Calculated properties

* Sr3Ga2Al2 (C2/m): DFT-r2SCAN states at the Fermi level per eV per atom of its element (Sr 4d) 0.39, states at the Fermi level per eV per atom of its element (Ga 4s) 0.020, states at the Fermi level per eV per atom of its element (Ga 4p) 0.65, states at the Fermi level per eV per atom of its element (Al 3p) 0.30
* Ac2MgRhO6 (P21/c): DFT-r2SCAN states at the Fermi level per eV per atom of its element (Rh 4d) 0.92, states at the Fermi level per eV per atom of its element (Ac 6d) 0.029, states at the Fermi level per eV per atom of its element (Ac 5f) 0.011, states at the Fermi level per eV per atom of its element (O 2p) 0.11
* PtAu15 (P-6m2): DFT-r2SCAN states at the Fermi level per eV per atom of its element (Pt 5d) 0.42, states at the Fermi level per eV per atom of its element (Au 5d) 0.11
* Fe15ZnAl4 (P4/mmm): DFT-r2SCAN states at the Fermi level per eV per atom of its element (Fe 3d) 0.42, states at the Fermi level per eV per atom of its element (Zn 3d) 0.013, states at the Fermi level per eV per atom of its element (Al 3p) 0.26
* Pt4B (R-3m): DFT-r2SCAN states at the Fermi level per eV per atom of its element (Pt 5d) 0.63, states at the Fermi level per eV per atom of its element (B 2p) 0.12
* Ta6NiRu (Pm-3): DFT-r2SCAN states at the Fermi level per eV per atom of its element (Ta 5d) 0.58, states at the Fermi level per eV per atom of its element (Ni 3d) 0.87, states at the Fermi level per eV per atom of its element (Ru 4d) 0.26
* La3IrSn3Ge2 (P-62m): DFT-r2SCAN states at the Fermi level per eV per atom of its element (Ge 4p) 0.37
* Sc2Pd4InSn (R-3m): DFT-r2SCAN states at the Fermi level per eV per atom of its element (Sc 3d) 0.63, states at the Fermi level per eV per atom of its element (Pd 4d) 0.24, states at the Fermi level per eV per atom of its element (In 5s) 0.044, states at the Fermi level per eV per atom of its element (In 5p) 0.67, states at the Fermi level per eV per atom of its element (Sn 5s) 0.046, states at the Fermi level per eV per atom of its element (Sn 5p) 0.39
* AgInTiTe3 (P21/m): r2SCAN+rVV10 states at the Fermi level per eV per atom of its element (Ag 4d) 0.005, states at the Fermi level per eV per atom of its element (In 5s) 0.017, states at the Fermi level per eV per atom of its element (In 5p) 0.016, states at the Fermi level per eV per atom of its element (Ti 3d) 0.43, states at the Fermi level per eV per atom of its element (Te 5s) 0.002, states at the Fermi level per eV per atom of its element (Te 5p) 0.027
* Ti4PN3 (P63/mmc): DFT-r2SCAN states at the Fermi level per eV per atom of its element (Ti 3d) 0.49, states at the Fermi level per eV per atom of its element (P 3p) 0.086, states at the Fermi level per eV per atom of its element (N 2p) 0.059
* Mg16Al13 (Cm): DFT-r2SCAN states at the Fermi level per eV per atom of its element (Al 3p) 0.31
* ZrRh5Ga4 (P4/mmm): DFT-r2SCAN states at the Fermi level per eV per atom of its element (Zr 4d) 1.12, states at the Fermi level per eV per atom of its element (Rh 4d) 0.31, states at the Fermi level per eV per atom of its element (Ga 4s) 0.034, states at the Fermi level per eV per atom of its element (Ga 4p) 0.097
* BaIr2PdGa4 (R-3m): DFT-r2SCAN states at the Fermi level per eV per atom of its element (Ba 5d) 0.40, states at the Fermi level per eV per atom of its element (Ir 5d) 0.38, states at the Fermi level per eV per atom of its element (Pd 4d) 0.15, states at the Fermi level per eV per atom of its element (Ga 4s) 0.027, states at the Fermi level per eV per atom of its element (Ga 4p) 0.23
* YbAs (Fm-3m): DFT-r2SCAN states at the Fermi level per eV per atom of its element (Yb 5d) 0.27, states at the Fermi level per eV per atom of its element (Yb 4f) 3.56, states at the Fermi level per eV per atom of its element (As 4s) 0.011, states at the Fermi level per eV per atom of its element (As 4p) 0.66
* Sc2GaAl2 (Amm2): DFT-r2SCAN states at the Fermi level per eV per atom of its element (Sc 3d) 0.95, states at the Fermi level per eV per atom of its element (Ga 4s) 0.019, states at the Fermi level per eV per atom of its element (Ga 4p) 0.22, states at the Fermi level per eV per atom of its element (Al 3p) 0.20
* FeNiAs (Pm): DFT-r2SCAN states at the Fermi level per eV per atom of its element (Fe 3d) 0.48, states at the Fermi level per eV per atom of its element (Ni 3d) 0.21, states at the Fermi level per eV per atom of its element (As 4s) 0.019, states at the Fermi level per eV per atom of its element (As 4p) 0.098